DFT (r2SCAN) gives Sr2Zn4GaSi3 (P-4m2, #115) an E above hull of 19 meV atom⁻¹, a cohesive energy Ec of 2.99 eV per atom, a DOS at EF of 0.23 per eV per atom, a γ_bare of 5.5 mJ/(mol K²) and a density of 5.10 g/cm3.